First-principles data

When BiThTe in I4/mmm is calculated with PBE, the cell volume is 377.4 Å³ and the number of atoms in the cell is 12.
When La2FeAlO6 in R-3 is calculated with PBEsol, the cell volume V (hexagonal axes, Z = 3) is 342.0 Å³.